## Mo2Mn4Al3C3 (space group C2/c, no. 15)
r2SCAN meta-GGA results
net moment: 0.01 μB/atom

## weberite-type Y3TaO7 (space group C2221, no. 20), self-trapped hole (STH)
r2SCAN meta-GGA results
trapping energy: 0.67 eV
level above valence band: 1.97 eV
distortion energy: 1.30 eV